## arsenic triiodide (#148)
PBEsol results
remark: it relaxed far from the starting structure
cell volume V (hexagonal axes, Z = 6): 875.8 Å³

## intermetallic ZnGa₂ (#225)
MACE-MPA-0 (machine-learned potential) results
unit cell volume: 228.0 Å³
number of atoms in the cell: 12
volume per atom: 19.00 Å³

## potassium barium tin oxide (K₂BaSnO₄) (#12)
SevenNet-l3i5+D3(BJ) (machine-learned potential) results
unit cell volume: 277.6 Å³
number of formula units Z: 2

## intermetallic La₃Pt₂NiIn₃ (#189)
PET-OMat-S (machine-learned potential) results
cell volume: 214.2 Å³
number of atoms in the cell: 9
volume per atom: 23.80 Å³

## α-Al2O3 (R-3c)
SevenNet-0 (machine-learned potential) results
volume of the unit cell (hexagonal axes, Z = 6): 262.7 Å³

## vanadium tungsten silicide (V₃W₂Si₃) (#72)
r2SCAN results
volume of the conventional unit cell (32 atoms): 428.5 Å³

## Sc₃BC₃ (#123)
r2SCAN results
cell volume (7 atoms): 86.31 Å³

## ZnIn2 (Fm-3m)
PBE results
volume of the conventional unit cell (Z = 4): 300.2 Å³

## barium uranium plutonium oxide (Ba₃U₂PuO₉) (#12)
r2SCAN+U results
unit cell volume: 524.7 Å³
number of formula units Z: 2

## MgH₄O₂Br₂ (#12)
r2SCAN results
unit cell volume (Z = 2): 287.0 Å³

## Ga₄Se₃S₂ (#12)
r2SCAN+rVV10 results
unit cell volume (Z = 2): 359.3 Å³

## silicon tetrafluoride (#217)
rVV10 results
remark: doubtful: two programs disagree under rVV10
unit cell volume (10 atoms): 152.1 Å³
volume per atom: 15.21 Å³

## Y3Sc2Zn3 (Immm)
r2SCAN results
conventional cell volume (16 atoms): 371.4 Å³

## Mo4GaSe8 (F-43m)
MACE-MPA-0 (machine-learned potential) results
volume of the unit cell (Z = 4): 1092 Å³

## intermetallic FeCoAl₂ (#225)
MS2 results
unit cell volume (Z = 4): 183.2 Å³

## trinickel boride (#62)
optB88-vdW results
conventional cell volume (Z = 4): 151.7 Å³
volume per atom: 9.480 Å³

## titanium copper boride (TiCuB) (#164)
mBEEF results
volume of the conventional unit cell (Z = 2): 68.63 Å³
volume per atom: 11.44 Å³

## K3Na2AgTe3 (Amm2)
SevenNet-l3i5 (machine-learned potential) results
unit cell volume (Z = 2): 595.7 Å³

## Ag5Al3Sb4 (Pmm2)
PBEsol results
unit cell volume: 247.0 Å³
number of atoms in the cell: 12

## barium oxide (#216)
r2SCAN+D3(BJ)-ATM results
volume of the unit cell (Z = 4): 206.1 Å³
volume per atom: 25.77 Å³

## Tc4Co11Ge5 (R-3m)
r2SCAN results
volume of the conventional unit cell (hexagonal axes, Z = 3): 737.4 Å³
volume per atom: 12.29 Å³

## TlBa2NbO6 (C2/m)
HSE06 results
cell volume: 295.6 Å³
number of atoms in the cell: 20
volume per atom: 14.78 Å³

## Ru4GeSi3 (R3)
PET-OMat-S (machine-learned potential) results
conventional cell volume (hexagonal axes): 326.6 Å³
number of atoms in the cell: 24

## SrNiGa6 (P4/mmm)
optPBE-vdW results
conventional cell volume (8 atoms): 154.4 Å³
volume per atom: 19.31 Å³